Calculated properties

monoclinic Sb4S2TeSeI4 (space group No. 6) by PET-MAD-S 1.6+D3(BJ) (machine-learned potential) => cell volume V (24 atoms) 768.1 Å³